Calculations on Ca11Al14O32 [#5] with DFT (r2SCAN) yield an elastic constant (C44) of 49.2 GPa, an elastic constant (C55) of 54.7 GPa, an elastic constant (C66) of 49.6 GPa, an elastic constant (C15) of 2.7 GPa, an elastic constant (C25) of -0.7 GPa and an elastic constant (C35) of 0.3 GPa. Calculations on HfTa2P [#63] with DFT (r2SCAN) yield an elastic constant (C44) of 124 GPa, an elastic constant (C55) of 136 GPa and an elastic constant (C66) of 101 GPa.